Simulation summary

Task: estimate the r2SCAN+rVV10 with HSE06 band edges result for P63/mmc Ti2GaC(0001) on P63mc AlN(0001)A (remark: this method failed a lab check: a barrier's change between two metals on one substrate).
Answer: Ec − EF at the interface 2.91 eV and EF − Ev at the interface 2.74 eV

Q: What does DFT (r2SCAN) give for a substitutional C atom next to a substitutional Ga atom in diamond cubic elemental silicon (Fd3̄m)?
A: The relative energy of the most stable configuration found at 3.85 Å separation (q = -1, closest pair set to zero) is 0.28 eV, the relative energy of the most stable configuration found at 4.52 Å separation (q = -1, closest pair set to zero) is 0.37 eV and the relative energy of the most stable configuration found at 5.45 Å separation (q = -1, closest pair set to zero) is 0.34 eV.

Task: estimate the r2SCAN+rVV10 result for SrPtCl₆ (C2/c).
Answer: Vzz(Sr) 3.21 ×10²¹ V/m², η of the EFG at Sr 0.33, absolute value of the nuclear quadrupole coupling constant of strontium 23.7 MHz and maximum strontium nuclear quadrupole resonance (NQR) frequency 3.91 MHz

Task: estimate the r2SCAN with HSE06 band edges result for substitutional O on the P site in NaZnP (P4/nmm) (remark: further charges may be stable).
Answer: ε(+1/-1) − Ev 1.27 eV and Ec − ε(+1/-1) 0.50 eV

Q: What does DFT (r2SCAN) give for Ta₄GaP (P4/mcc)?
A: The interband contribution to ε2 at 0.5 eV is 67, the interband contribution to ε2 at 0.75 eV is 48, the interband contribution to ε2 at 1 eV is 33, the interband contribution to ε2 at 1.25 eV is 28, the interband contribution to ε2 at 1.5 eV is 27 and the interband contribution to ε2 at 2 eV is 27.

Task: estimate the DFT (r2SCAN) result for La₄IrGe₂ (C2/m).
Answer: total magnetic moment per atom 0.04 Bohr magnetons per atom

Task: estimate the DFT (r2SCAN) result for Mg2OsH6 (Fm-3m).
Answer: incompressibility 84 GPa

Q: What does r2SCAN+U give for Cs₃Ba₂PuO₆ (C2/m)?
A: The m(Pu) is 2.83 μ_B.

Task: estimate the hybrid DFT (HSE06) result for B₈P₅Sb₃ (Pm).
Answer: theoretical VBM–CBM gap 0.84 eV

Q: What does r2SCAN+rVV10 give for MoS₂ monolayer supported on Sb(011̄2)?
A: The unrelaxed separation energy per unit area is 0.357 J/m2, the equilibrium interlayer distance deq is 3.34 Å, the work function Φ of the contact is 4.18 eV and the change in vacuum level upon adsorption of the 2D material is 0.359 eV.

Q: What does hybrid DFT (HSE06) give for AgCoIrF₆ (P3̄1c)?
A: The size of the largest magnetic moment inside any cobalt atomic sphere is 2.66 μ_B.

Task: estimate the hybrid DFT (HSE06) result for InAlPSb (Pmm2).
Answer: lowest zone-centre optic mode frequency (negative when imaginary) 37.75 cm⁻¹

Task: estimate the DFT (r2SCAN) result for Mg₄Cu₃Ag (P4/mmm).
Answer: ε′(633 nm) -18 and ε″(633 nm) 23

Q: What does r2SCAN+U give for CrGeSbO₆ (P4₂nm)?
A: The total magnetic moment per atom is 0.00 Bohr magnetons per atom.

Q: What does DFT (r2SCAN) give for MgPd₂Ga₄ (P4₂/mnm)?
A: The average partial charge on magnesium by Bader partitioning is 1.57 e, the average partial charge on palladium by Bader partitioning is -1.14 e and the average partial charge on gallium by Bader partitioning is 0.18 e.

Q: What does DFT (r2SCAN) give for Hf₃Ru₃GeAs₂ (P6̄2m)?
A: The interband contribution to ε2 at 0.5 eV is 24, the interband contribution to ε2 at 0.75 eV is 26, the interband contribution to ε2 at 1 eV is 15, the interband contribution to ε2 at 1.25 eV is 20, the interband contribution to ε2 at 1.5 eV is 20 and the interband contribution to ε2 at 2 eV is 25.

Q: What does DFT (r2SCAN) give for Sr₂Pt₂Al₃ (C2/m)?
A: The incompressibility is 75 GPa.

Q: What does hybrid DFT (HSE06) give for SrPbNdCoTi₂O₉ (P3c1) (remark: 4f levels left out)?
A: The theoretical minimum direct band gap is 3.76 eV and the theoretical band gap with SOC is 3.62 eV.

Q: What does DFT (r2SCAN) give for a (301)-oriented surface of Rb₂Pb₂O₃ (I2₁3) (remark: may be polar)?
A: The surface energy γ is 0.48 J/m2.

Q: What does DFT (r2SCAN) give for C15 TiCr₂?
A: The single-crystal elastic constant C11 is 303 GPa, the single-crystal elastic constant C12 is 167 GPa and the single-crystal elastic constant C44 is 88.4 GPa.

Task: estimate the r2SCAN+U result for LaCoTeO₆ (P312) (remark: without LO-TO splitting).
Answer: highest phonon wavenumber at q = 0 (without LO–TO splitting) 721 cm⁻¹

Task: estimate the DFT (r2SCAN) result for Th2Si (I4/mcm).
Answer: theoretical VBM–CBM gap 0.00 eV

Task: estimate the r2SCAN + spin-orbit coupling result for p-type transport in lanthanum diarsenide (LaAs₂) (P2₁/c) (remark: The undoped crystal's own electrons and holes change the coefficient by 10 μV/K or more up to 10¹⁸ per cm³ at 300 K, up to 10¹⁹ at 600 K and up to 10²⁰ at 900 K, and the second set's often at heavier doping and lower temperature too. Those values, of which some even have their sign reversed, hang on the gap, and on giving electrons and holes the same relaxation time. r2SCAN usually makes a gap too narrow. HSE06 gives these bands a gap of 0.37 eV).
Answer: (PF/τ)_max (300 K) 7.0 ×10¹⁰ W/(m K² s), (PF/τ)_max (600 K) 20 ×10¹⁰ W/(m K² s) and (PF/τ)_max (900 K) 33 ×10¹⁰ W/(m K² s)

Task: estimate the r2SCAN+rVV10 with HSE06 band edges result for CuSe₂(101) on LaSF(001) (remark: this method failed a lab check: a barrier's change between two metals on one substrate).
Answer: Ec − EF at the interface 0.124 eV and EF − Ev at the interface 2.23 eV